First-principles data

Formula  Space group  Theory  Result
La4Al2O  I4/mmm  r2SCAN meta-GGA  volume of the unit cell 404.4 Å³; number of atoms in the cell 14; volume per atom 28.88 Å³
BaSi2Zn2  I4/mmm  DFT (PBEsol)  cell volume V 197.5 Å³; number of atoms in the cell 10
LiMgPd9W  I4/mmm  DFT (PBEsol)  unit-cell volume 698.2 Å³; number of formula units Z 4
AlAsGaN  P3m1  PET-OMAD-S (machine-learned potential)  volume of the unit cell (Z = 1) 64.23 Å³; volume per atom 16.06 Å³
Cu2Te  P-3m1  HSE06 hybrid DFT  unit cell volume (Z = 2) 126.8 Å³
Ba2Ga2O5  Imma  DFT (PBEsol)  cell volume (36 atoms) 513.1 Å³; volume per atom 14.25 Å³
CaMg3Se16Zn12  I-4m2  r²SCANh  volume of the conventional unit cell (64 atoms) 1539 Å³; volume per atom 24.04 Å³
strontium aluminate (SrAl2O4)  P6122  r2SCAN meta-GGA  unit-cell volume (Z = 6) 574.6 Å³
BiCrO6Pa  P-31c  r2SCAN meta-GGA  unit-cell volume (18 atoms) 248.6 Å³; volume per atom 13.81 Å³
CoPt2Rb2S4  C2/m  r²SCAN+rVV10  cell volume 428.0 Å³; number of formula units Z 2
iron(II,III) oxide (Fe3O4)  Pmma  r²SCANh  unit cell volume 149.4 Å³; number of atoms in the cell 14
AlGa2In3P6  P-4m2  GFN1-xTB (tight binding)  conventional cell volume 286.8 Å³; number of atoms in the cell 12; volume per atom 23.90 Å³